Simulation summary

crystal & space group & system & method & remark & result & observed \\
\hline
B4 Nb1 V1 & P6/mmm & - & r2SCAN meta-GGA & - & incompressibility 295 GPa & - \\
C11H11N3S2 & P-1 & - & r2SCAN+rVV10 & - & n-type DOS effective mass 4.8 m₀; conduction-band effective DOS at 300 K 2.6e+20 cm^-3; energy of the next conduction band above the lowest one 0.03 eV; m$_{h}$* 23 m₀; hole density-of-states effective mass 10 m₀; effective density of states at the valence band edge at 300 K 8.2e+20 cm^-3 & - \\
F6 Pb1 Rb2 Sr1 & Fm$\bar{3}$m & - & r2SCAN meta-GGA & - & distance to the convex hull 79 meV atom⁻¹; cohesive energy 4.26 eV per atom; crystallographic density D$_{x}$ 4.46 g/cm^3; E$_{form}$ (SOC) -3.087 eV per atom & - \\
YIn5AlN7 & R3m & +2% biaxial strain in the (0001) plane, other dimensions held & r2SCAN meta-GGA & - & strain energy E$_{s}$ 13.28 meV atom⁻¹; mean in-plane stress (negative in compression) 8.597 GPa & - \\
Cu1 Ni1 Zn5 & P4/mmm & - & r2SCAN meta-GGA & - & volume 13.8 Å^3/atom & - \\
tetragonal TlS & I4/mcm & - & SCAN & - & heat of formation -0.26 eV per atom & formation enthalpy -52.72 kJ/mol (298 K) \\
K1 Mo1 O6 V1 & R3m & - & r2SCAN+rVV10 & - & crystallographic density D$_{x}$ 4.08 g/cm^3; ΔE vs. competing phases 89 meV atom⁻¹; cohesive energy 5.51 eV per atom & - \\
Mg2Cd2Se3Te & R3m & (11-20) surface, 4.3 Å film & r2SCAN+D3(BJ)-ATM & - & VBM depth below vacuum 6.23 eV & - \\
Ce1 Mn1 O4 Rb1 & Imma & - & r2SCAN+U & - & heat of formation -2.45 eV per atom & - \\
As2 Ge6 P6 Se3 & P31m & carriers: electrons & HSE06 hybrid DFT & - & smallest vertical energy difference, up to 5 eV, between the electron band and the next band near the conduction band edge in HSE06 0.03 eV; limited electron m*$_{DOS}$ (HSE06) 1.58 m₀ & - \\
Co2 Ni7 Y3 & R$\bar{3}$m & - & r2SCAN meta-GGA & - & Fermi-level density of states 0.72 per eV per atom & - \\
Cr1 P1 Se4 & C2/m & for T = 600 K & r2SCAN+rVV10 & - & median velocity of phonons carrying heat along the worst-conducting direction 1.2 km/s; median lifetime of heat-carrying phonons along the direction of lowest thermal conductivity 27 ps & - \\
Ba2 O6 Rb2 U1 & C2/m & - & HSE06 hybrid DFT & - & theoretical band gap 4.13 eV & - \\
Mg2Ni3Rh & R-3m & - & r2SCAN meta-GGA & - & net magnetization 0.056 T; Fermi-level spin polarization 5 % & - \\
amorphous Ga$_{0.08}$Ge$_{0.12}$Sb$_{0.14}$Te$_{0.66}$ & - & - & r2SCAN+rVV10 & a learned potential made the glass & vibrational specific heat (harmonic, T = 500 K) 0.214 kJ/(kg K); vibrational specific heat (harmonic, T = 600 K) 0.214 kJ/(kg K) & - \\
B4 MgSe & - & native Se interstitial & HSE06 hybrid DFT & - & double donor level (+2/+1) above E$_{v}$ 0.49 eV; double donor level (+2/+1) below E$_{c}$ 3.19 eV; donor level (+1/0) above E$_{v}$ 0.61 eV; donor level (+1/0) below E$_{c}$ 3.08 eV; transition level (0/-2) above E$_{v}$ 2.76 eV; transition level (0/-2) below E$_{c}$ 0.92 eV & - \\
Eu1 Fr1 Sb1 & P4/nmm & - & r2SCAN+rVV10 & - & magnitude of the spin contribution to the europium magnetic moment in the presence of SOC 6.89 μB; net spin moment with SOC 6.98 μB per formula unit & - \\
TiPd9In2 & P4/mmm & - & r2SCAN meta-GGA & - & zz component of the Ti electric-field-gradient tensor in its principal axis system -0.18 ×10²¹ V/m²; EFG asymmetry parameter η at the Ti site 0.00; Ti NQCC (absolute value) 1.06 MHz; maximum titanium nuclear quadrupole resonance (NQR) frequency 0.227 MHz; zz component of the In electric-field-gradient tensor in its principal axis system 1.00 ×10²¹ V/m²; EFG asymmetry parameter η at the In site 0.00 & - \\
4H-PbI$_{2}$ & - & - & r2SCAN and r2SCAN+rVV10 & - & ω$_{LO}$,max 125 cm⁻¹ & - \\
orthorhombic Ag$_{3}$Sn & - & - & r2SCAN meta-GGA & - & electron–phonon coupling constant λ 0.35; percentage of the electron-phonon coupling constant λ from the three lowest branches 23 %; superconducting transition temperature 0.00 K; T$_{c}$^aniso 0.00 K; Sommerfeld constant γ including the electron-phonon factor (1 + λ) 3.3 mJ/(K² mol of formula units); total DOS at the Fermi level (both spins) 0.26 per eV per atom & superconducting temperature 1.36 K \\
As1 Mg2 & I4/mmm & - & r2SCAN meta-GGA & - & shear modulus G 36.7 GPa; Young's modulus E 91.6 GPa; Poisson ratio 0.25; crystallographic density D$_{x}$ 3.49 g/cm^3; modulus of hydrostatic compression 60.0 GPa; universal elastic anisotropy index 0.08 & - \\
Ag1 Cl6 Cs1 Mo1 & P312 & - & r2SCAN+U+rVV10 & - & VBM-referenced center of mass of the occupied Cl 3p partial DOS -2.71 eV & - \\
Fe3 Mn2 Pt3 & R3m & at 9 GPa & DFT (PBEsol) & doubtful: the cells may be in different spin or electronic states, so their differences needn't come from the stated change & volume 12.2 Å^3/atom & - \\
La1 Zr2 & Cmcm & - & r2SCAN meta-GGA & - & La 5d orbital occupancy per atom 2.5; La 5d-band center vs. E$_{F}$ (occupied states) -1.22 eV; La 4f orbital occupancy per atom 0.1; La 4f-band center vs. E$_{F}$ (occupied states) -0.70 eV; Zr 4d orbital occupancy per atom 3.0; Zr 4d-band center vs. E$_{F}$ (occupied states) -1.21 eV & - \\
CaCo3Si2 & P6/mmm & - & r2SCAN meta-GGA & - & zz component of the Ca electric-field-gradient tensor in its principal axis system 1.42 ×10²¹ V/m²; EFG asymmetry parameter η at the Ca site 0.11; Ca NQCC (absolute value) 1.40 MHz; maximum calcium nuclear quadrupole resonance (NQR) frequency 0.300 MHz; zz component of the Co electric-field-gradient tensor in its principal axis system 5.27 ×10²¹ V/m²; EFG asymmetry parameter η at the Co site 0.19 & - \\
Er2 Ni2 Sn1 & P4/mbm & - & r2SCAN meta-GGA & - & imaginary part of the interband dielectric function at 0.5 eV 51; imaginary part of the interband dielectric function at 0.75 eV 59; imaginary part of the interband dielectric function at 1 eV 30; imaginary part of the interband dielectric function at 1.25 eV 26; imaginary part of the interband dielectric function at 1.5 eV 26; imaginary part of the interband dielectric function at 2 eV 19 & - \\
As1 Te1(100) slab & Fm$\bar{3}$m & terminated by As1 Te1 over As1 Te1 & r2SCAN+rVV10 & - & γ$_{surf}$ 0.38 J/m2 & - \\
Cr1 Li2 O4 Ti1 & Pnma & - & r2SCAN+U & - & zz component of the Cr electric-field-gradient tensor in its principal axis system -0.82 ×10²¹ V/m²; EFG asymmetry parameter η at the Cr site 0.15; Cr NQCC (absolute value) 2.97 MHz; maximum chromium nuclear quadrupole resonance (NQR) frequency 1.49 MHz; zz component of the Ti electric-field-gradient tensor in its principal axis system 5.80 ×10²¹ V/m²; EFG asymmetry parameter η at the Ti site 0.23 & - \\
MoO2(OH)2·H2O & Pc & - & r2SCAN+rVV10 & - & hole density-of-states effective mass 10 m₀; effective density of states at the valence band edge at 300 K 8.1e+20 cm^-3; valence-band separation E$_{v1}$ − E$_{v2}$ 0.00 eV & - \\
Bi4 S1 Se2 & R$\bar{3}$m & - & r2SCAN+rVV10 & - & ħω_p 1.12 eV; rms Fermi velocity ⟨v_F²⟩^(1/2) 4.18 ×10⁵ m/s; product of resistivity and mean free path 188 ×10⁻¹⁶ Ω m²; minimum plasma frequency 0.76 eV; maximum Drude plasma frequency 1.26 eV; figure of merit ρλ along the optimal transport axis 146 ×10⁻¹⁶ Ω m² & - \\
ZrSi on InAlP$_{2}$(001) & - & - & r2SCAN meta-GGA & - & interfacial energy 0.53 J/m2 & - \\
Ge1 N6 Sr7 & Pbcn & C-on-N substitution, 8d site (0.04, 0.4, 0.36) & HSE06 hybrid DFT & - & donor level (+1/0) above E$_{v}$ 0.65 eV; donor level (+1/0) below E$_{c}$ 1.51 eV; acceptor level (0/-1) above E$_{v}$ 1.40 eV; acceptor level (0/-1) below E$_{c}$ 0.75 eV & - \\